First-principles data

ordered Si2.5Ge1.5C [Cm] (P = 3 GPa) was studied in SOGGA, where its electronic DOS in a window of about ±0.2 eV centered on the Fermi energy equals 0.076 states/eV per atom.
ScHfAu4Si2 [Amm2] (fixed ScHfPt4Si2 cell) was studied in HSE06, where its electronic DOS in a window of about ±0.2 eV centered on the Fermi energy equals 0.208 states/eV per atom.
Cr2PdTe6 [P-31m] was studied in r²SCAN+rVV10, where its electronic DOS in a window of about ±0.2 eV centered on the Fermi energy equals 0.377 states/eV per atom, its spin polarization ratio near the Fermi energy equals 16.24 % and its maximum local spin moment equals 3.067 Bohr magnetons.
Rb2NaBaF6 [Fm-3m] was studied in HSE06 (remark: doubtful: the average over energy may be far from the value at the Fermi level itself, and can even change the other way), where its electronic DOS in a window of about ±0.2 eV centered on the Fermi energy equals 1.156 states/eV per atom.
Within vdW-DF, In4N2AsSb [Pmm2] is found to have an electronic DOS in a window of about ±0.2 eV centered on the Fermi energy of 0.226 states/eV per atom.
Pd3Se [Cmcm] was studied in PBEsol, where its electronic DOS in a window of about ±0.2 eV centered on the Fermi energy equals 0.433 states/eV per atom.
Within LDA, Ti2MoGe6 [C222] (+0.5% (001) biaxial strain) is found to have an electronic DOS in a window of about ±0.2 eV centered on the Fermi energy of 0.317 states/eV per atom, an E_strained − E_unstrained of 0.778 meV atom⁻¹ and an avg. in-plane stress (+ = tension) of 1.634 GPa.
Pt2Se3 [R-3m] was studied in r²SCAN-L, where its electronic DOS in a window of about ±0.2 eV centered on the Fermi energy equals 0.259 states/eV per atom.
Within LDA+SOC, Hf6PtAl2 [P-62m] is found to have an electronic DOS in a window of about ±0.2 eV centered on the Fermi energy of 0.948 states/eV per atom.
Within OFR2, TiSe2 [P6_3mc] (P = 3 GPa) (remark: doubtful: the average over energy may be far from the value at the Fermi level itself, and can even change the other way) is found to have an electronic DOS in a window of about ±0.2 eV centered on the Fermi energy of 0.312 states/eV per atom.
YVCu2Te4 [P2/m] was studied in PBEsol, where its electronic DOS in a window of about ±0.2 eV centered on the Fermi energy equals 0.537 states/eV per atom, its spin polarization ratio near the Fermi energy equals 81.80 %, its Hill-averaged shear modulus GH equals 18.14 GPa, its Hill-averaged Young's modulus equals 48.55 GPa, its maximum local spin moment equals 2.233 Bohr magnetons and its ν_VRH equals 0.339.
Within HSE06, NiTe [R-3m] is found to have an electronic DOS in a window of about ±0.2 eV centered on the Fermi energy of 0.529 states/eV per atom and a mean Fermi velocity ⟨vF⟩ of 6.460 10⁵ m/s.
TiNi [P4/nmm] was studied in MS-B86bl, where its electronic DOS in a window of about ±0.2 eV centered on the Fermi energy equals 1.260 states/eV per atom and its mean Fermi velocity ⟨vF⟩ equals 1.953 10⁵ m/s.
Within WC, RuCoNiAl3 [P4mm] (-2% (110) biaxial strain) is found to have an electronic DOS in a window of about ±0.2 eV centered on the Fermi energy of 0.386 states/eV per atom.
Within HSE06, Zr2Au3In2 [R-3m] is found to have an electronic DOS in a window of about ±0.2 eV centered on the Fermi energy of 0.509 states/eV per atom.
Within PBEsol, Ba2Pt4InSn [P-3m1] (remark: doubtful) is found to have an electronic DOS in a window of about ±0.2 eV centered on the Fermi energy of 0.448 states/eV per atom.